Computed values

Crystal	Theory	Remark	Work function of the parted electrode [eV]
crystalline W3HfN4 on amorphous ZrO2 with 4.5 O/nm² between them	r²SCAN	a learned potential made the glass	6.032
a-ZrO$_{2}$ with a crystalline TaWN$_{2}$ metal gate, with 4.5 interfacial O atoms per nm²	r²SCAN	a learned potential made the glass	5.951